Compound  Space group  Case  Theory  Result
Cd5SSe3Te  R3m  -2.4% uniaxial strain along [11-20]  r²SCAN  wavenumber of the lowest-lying optical phonon at the Brillouin zone centre (negative if imaginary) 20.78 1/cm
RbCdBiI6  P312, #149  at 4.5 gigapascals  PBEsol  wavenumber of the lowest-lying optical phonon at the Brillouin zone centre (negative if imaginary) -34.03 1/cm; ⟨ε_∞⟩ 5.715; zero-frequency electronic refractive index (directional average) 2.391; refractive index difference n_e − n_o -0.085
YWN3  Pmc21, #26  -  PBEsol  wavenumber of the lowest-lying optical phonon at the Brillouin zone centre (negative if imaginary) 86.30 1/cm; ⟨ε_∞⟩ 9.446; zero-frequency electronic refractive index (directional average) 3.074
YSi2  P6/mmm  +2.4% shear strain between [0001] and [1-100]  HSE06  wavenumber of the lowest-lying optical phonon at the Brillouin zone centre (negative if imaginary) 119.8 1/cm